Computed values

CsBe2MoF8 (R-3) | r2SCAN+U | TC 0.56 K | mean-field transition temperature TMF 0.99 K | Weiss constant θ 0.99 K | magnon bandwidth W 0.25 meV | spin-wave exchange stiffness D 0.40 meV Å² | exchange stiffness constant Aex 0.00 pJ/m
spinel CdCr2O4 (Fd-3m) | r2SCAN+U | TC 22 K | mean-field transition temperature TMF 35 K | Weiss constant θ 35 K | magnon bandwidth W 10 meV | spin-wave exchange stiffness D 7.4 meV Å² | exchange stiffness constant Aex 0.22 pJ/m; vs observed: Curie-Weiss temperature = -88 K (spinel)
CaMnO(BO₃) (Pnma, orthorhombic) | r2SCAN+U | TC 17 K | mean-field transition temperature TMF 77 K | Weiss constant θ 77 K | magnon bandwidth W 22 meV | spin-wave exchange stiffness D 4.5 meV Å² | exchange stiffness constant Aex 0.10 pJ/m
Mn₂GaCr₃O₈ (manganese gallium chromium oxide) (R3̄m, rhombohedral) | r2SCAN+U | TC 25 K | mean-field transition temperature TMF 50 K | Weiss constant θ -136 K
Cu2IBr4 (P1) | DFT (r2SCAN) | TC 29 K | mean-field transition temperature TMF 40 K | Weiss constant θ 40 K | magnon bandwidth W 39 meV
Mn₃O₂F₄ (P1̄, triclinic) | r2SCAN+U | TC 149 K | mean-field transition temperature TMF 335 K | Weiss constant θ 322 K | magnon bandwidth W 78 meV | spin-wave exchange stiffness D 21 meV Å² | exchange stiffness constant Aex 1.0 pJ/m
Co₃TeO₈ (P6₃mc, hexagonal) | r2SCAN+U | TC 67 K | mean-field transition temperature TMF 102 K | Weiss constant θ 102 K | magnon bandwidth W 79 meV | spin-wave exchange stiffness D 170 meV Å² | exchange stiffness constant Aex 0.56 pJ/m
Sc₂Co₃Al intermetallic (P6₃/mmc, hexagonal) | DFT (r2SCAN) | TC 789 K | mean-field transition temperature TMF 1340 K | Weiss constant θ 1340 K | magnon bandwidth W 876 meV
La₆TaO₁₂ (lanthanum tantalum oxide) (R3̄, rhombohedral) | DFT (r2SCAN) | TC 79 K | mean-field transition temperature TMF 114 K | Weiss constant θ 114 K | magnon bandwidth W 715 meV
Ag₂MnAuCl₆ (silver manganese gold chloride) (P1, triclinic) | DFT (r2SCAN) | TC 62 K | mean-field transition temperature TMF 83 K | Weiss constant θ 83 K | magnon bandwidth W 18 meV
Ca₂RhZrO₆ (calcium rhodium zirconium oxide) (P2₁/c, monoclinic) | DFT (r2SCAN) | TC 69 K | mean-field transition temperature TMF 87 K | Weiss constant θ 87 K | magnon bandwidth W 77 meV | spin-wave exchange stiffness D 244 meV Å² | exchange stiffness constant Aex 0.81 pJ/m
ScCr₂Al₄ intermetallic (I4/mmm, tetragonal) | DFT (r2SCAN) | TC 1010 K | mean-field transition temperature TMF 1840 K | Weiss constant θ -992 K | magnon bandwidth W 439 meV
Ca₂AlTiO₅ (calcium aluminum titanium oxide) (Cc, monoclinic) | r2SCAN+U | TC 27 K | mean-field transition temperature TMF 55 K | Weiss constant θ 55 K | magnon bandwidth W 54 meV | spin-wave exchange stiffness D 26 meV Å² | exchange stiffness constant Aex 0.09 pJ/m
Mn₃Cr₂Ge₃O₁₂ (Ia3̄d, cubic) | r2SCAN+U | TC 16 K | mean-field transition temperature TMF 29 K | Weiss constant θ 14 K | magnon bandwidth W 11 meV | spin-wave exchange stiffness D 3.8 meV Å² | exchange stiffness constant Aex 0.15 pJ/m; vs observed: Curie temperature = 3.68 K (garnet)
GaVO₃ (gallium vanadium oxide) (Pnma, orthorhombic) | r2SCAN+U | TC 100 K | mean-field transition temperature TMF 162 K | Weiss constant θ 162 K | magnon bandwidth W 80 meV | spin-wave exchange stiffness D 67 meV Å² | exchange stiffness constant Aex 1.1 pJ/m
V₂O₃(OH)₂ (C2/m, monoclinic) | r2SCAN+U+rVV10 | TC 42 K | mean-field transition temperature TMF 75 K | Weiss constant θ 75 K | magnon bandwidth W 70 meV | spin-wave exchange stiffness D 46 meV Å² | exchange stiffness constant Aex 0.43 pJ/m
GdMg₂MnH₈ (gadolinium magnesium manganese hydride) (P3̄m1, trigonal) | DFT (r2SCAN) | TC 4.9 K | mean-field transition temperature TMF 6.8 K | Weiss constant θ 6.8 K | magnon bandwidth W 0.84 meV | spin-wave exchange stiffness D 2.0 meV Å² | exchange stiffness constant Aex 0.05 pJ/m
CuRu₂O₆ (copper ruthenium oxide) (P4₂/mnm, tetragonal) | DFT (r2SCAN) | TC 270 K | mean-field transition temperature TMF 459 K | Weiss constant θ -470 K
Ag₅PdF₈ (silver palladium fluoride) (I4̄, tetragonal) | DFT (r2SCAN) | TC 22 K | mean-field transition temperature TMF 28 K | Weiss constant θ 28 K | magnon bandwidth W 22 meV | spin-wave exchange stiffness D 83 meV Å² | exchange stiffness constant Aex 0.18 pJ/m
Y₄Co₂Zn₃ intermetallic (P2/m, monoclinic) | DFT (r2SCAN) | TC 302 K | mean-field transition temperature TMF 654 K | Weiss constant θ 654 K
Y₂CrCoSi₂C (Cm, monoclinic) | DFT (r2SCAN) | TC 204 K | mean-field transition temperature TMF 291 K | Weiss constant θ 93 K
V₅Ru₆Ga intermetallic (Cmmm, orthorhombic) | DFT (r2SCAN) | TC 244 K | mean-field transition temperature TMF 335 K | Weiss constant θ 327 K | magnon bandwidth W 502 meV
double perovskite NiMnSc₂O₆ | r2SCAN+U | TC 21 K | mean-field transition temperature TMF 35 K | Weiss constant θ 34 K | magnon bandwidth W 16 meV | spin-wave exchange stiffness D 8.0 meV Å² | exchange stiffness constant Aex 0.16 pJ/m